DFT results

r2SCAN+rVV10 gives Ga₅As₅H₅IBr₄ (Pmn2₁) a net magnetic moment per f.u. of 0.00 μ_B.
DFT-LDA gives WTi₂O₆ (P3̄1m) a net moment of 0.37 μB/formula unit.
r2SCAN meta-GGA predicts that Na3Li4Mg3Cl13 (P63) has a magnetic moment per formula unit of 0.00 μB.
r2SCAN meta-GGA gives Eu₂SiO₄ (C222₁) a magnetic moment of 14.0 μB/formula unit.
r2SCAN meta-GGA gives WReB (P4/mbm) a magnetic moment of 0.00 μB per formula unit.
r2SCAN meta-GGA predicts that Tl₂Hg₅Te₆ (C2/c) has a total magnetic moment per formula unit of 0.00 μB.
r2SCAN meta-GGA gives PmAl₃ (R3̄m) (remark: 4f moments left out) a total moment μ_tot of 0.00 μB per formula unit.
revPBE gives Ti₂CrMoAl₁₂ (P4/mmm) (remark: another spin order may be lower) a magnetic moment per formula unit of 1.73 μB.
r2SCAN meta-GGA gives NiPt₉Al₂ (P4/mmm) a net moment of 1.91 μB/formula unit.
r2SCAN meta-GGA predicts that LiAgF₆ (R3̄) has a magnetic moment of 0.00 μB per formula unit.
r2SCAN meta-GGA gives NiAs-type NiBi a total spin moment of 0.00 μB per formula unit.
r2SCAN meta-GGA gives Na₃SrNp₂S₆ (C2/m) a magnetic moment per formula unit of 7.00 μB.
r2SCAN meta-GGA predicts that Ni2BeSi2 (P3m1) has a total spin moment per formula unit of 0.00 μB.
r2SCAN meta-GGA predicts that UFeGa₅ (P4/mmm) has a total moment μ_tot of 0.00 μB per formula unit.
r2SCAN+U predicts that MnCrO₂(OH)₂ (Fdd2) has a total spin moment of 0.00 μB/formula unit.
DFT (PBE) gives IrCo₃ (Cmc2₁) (remark: another spin order may be lower) a net magnetic moment of 5.30 μB/formula unit.